| Crystal | Symmetry | Theory | Cohesive energy by diffusion Monte Carlo [eV per atom] | expt. |
|---|---|---|---|---|
| Ag2S | Cmcm, no. 63 | diffusion Monte Carlo on cohesion (with LDA's fixed nodes) | 2.81 | Ag2S (P21/c): cohesive energy 3.03 eV per atom (heats of formation) |
| B3 BeS | - | diffusion Monte Carlo on cohesion (with LDA's fixed nodes) | 4.40 | cohesive energy 200 kcal/mol (four-coordinate structure) |
| LiCaBO3 | P-1, no. 2 | diffusion Monte Carlo on cohesion (with LDA's fixed nodes) | 5.85 | - |
| ScOBr | Pmmn, no. 59 | diffusion Monte Carlo on cohesion (with LDA's fixed nodes) | 5.62 | - |
| CsKBe2O3 | C2/m, no. 12 | diffusion Monte Carlo on cohesion (with LDA's fixed nodes) | 4.70 | - |
| MgBe2As2 | P-3m1, no. 164 | diffusion Monte Carlo on cohesion (with LDA's fixed nodes) | 3.22 | - |